{"compound": "MgAu2O4", "space_group": "No. 88", "method": "r²SCAN + spin-orbit coupling", "intrinsic Seebeck coefficient along the a axis at 900 K [μV K⁻¹]": 865, "Seebeck tensor component Scc at 900 K without doping [μV K⁻¹]": -928}
{"compound": "cubic BaBiO3", "space_group": "Fm-3m", "method": "HSE06 + spin-orbit coupling", "intrinsic Seebeck coefficient at 300 K [μV K⁻¹]": -140, "intrinsic Seebeck coefficient at 600 K [μV K⁻¹]": -71, "intrinsic Seebeck coefficient at 900 K [μV K⁻¹]": -51}
{"compound": "open-framework Si (Si24)", "method": "r²SCAN + spin-orbit coupling", "remark": "The undoped crystal's own electrons and holes change the coefficient by 10 μV/K or more up to 10¹⁹ per cm³ at 900 K, and the second set's often at heavier doping and lower temperature too. Those values hang on the gap, and on giving electrons and holes the same relaxation time. r2SCAN usually makes a gap too narrow. HSE06 gives these bands a gap of 1.03 eV", "intrinsic Seebeck coefficient at 600 K [μV K⁻¹]": -41, "intrinsic Seebeck coefficient at 900 K [μV K⁻¹]": -52}
{"compound": "Bi4GeS7", "space_group": "No. 8", "method": "HSE06 + spin-orbit coupling", "intrinsic Seebeck coefficient at 300 K [μV K⁻¹]": -471, "intrinsic Seebeck coefficient at 600 K [μV K⁻¹]": -256, "intrinsic Seebeck coefficient at 900 K [μV K⁻¹]": -193}
{"compound": "Sr4SbAsO", "space_group": "No. 107", "method": "HSE06 + spin-orbit coupling", "intrinsic Seebeck coefficient at 900 K [μV K⁻¹]": -304}
{"compound": "Cu3PSe2S2", "space_group": "No. 31", "method": "HSE06 + spin-orbit coupling", "intrinsic Seebeck coefficient along the a axis at 900 K [μV K⁻¹]": 93, "Seebeck tensor component Sbb at 900 K without doping [μV K⁻¹]": -56, "Seebeck tensor component Scc at 900 K without doping [μV K⁻¹]": -354}
{"compound": "Zn4In2O7", "space_group": "No. 194", "method": "r²SCAN + spin-orbit coupling", "remark": "The undoped crystal's own electrons and holes change the coefficient by 10 μV/K or more up to 10¹⁸ per cm³ at 900 K, and the second set's often at heavier doping and lower temperature too. Those values hang on the gap, and on giving electrons and holes the same relaxation time. r2SCAN usually makes a gap too narrow", "intrinsic Seebeck coefficient at 600 K [μV K⁻¹]": -827, "intrinsic Seebeck coefficient at 900 K [μV K⁻¹]": -536}
{"compound": "LaTeF", "space_group": "No. 194", "method": "HSE06 + spin-orbit coupling", "intrinsic Seebeck coefficient along the a axis at 900 K [μV K⁻¹]": -197, "Seebeck tensor component Scc at 900 K without doping [μV K⁻¹]": -537}